At the HSE06 + SOC level, Pd3NaSi2 (space group Imm2) shows a relaxation-time-normalized electrical conductivity of the undoped crystal parallel to the a axis at 300 K of 200 ×10¹⁸ per Ω m s, a relaxation-time-normalized electrical conductivity of the undoped crystal parallel to the a axis at 600 K of 200 ×10¹⁸ per Ω m s, a relaxation-time-normalized electrical conductivity of the undoped crystal parallel to the a axis at 900 K of 190 ×10¹⁸ per Ω m s, an intrinsic electrical conductivity in the b direction divided by the relaxation time at 300 K of 240 ×10¹⁸ per Ω m s, an intrinsic electrical conductivity in the b direction divided by the relaxation time at 600 K of 240 ×10¹⁸ per Ω m s and an intrinsic electrical conductivity in the b direction divided by the relaxation time at 900 K of 240 ×10¹⁸ per Ω m s. At the HSE06 + SOC level, n-type carriers in MgGe2Se3 (space group Immm) shows a Seebeck coefficient S at T = 300 K and doping concentration 1e+18 cm⁻³ of -423 uV/K, a Seebeck coefficient S at T = 300 K and doping concentration 1e+19 cm⁻³ of -247 uV/K, a Seebeck coefficient S at T = 300 K and doping concentration 1e+20 cm⁻³ of -136 uV/K and a Seebeck coefficient S at T = 300 K and doping concentration 1e+21 cm⁻³ of -47 uV/K.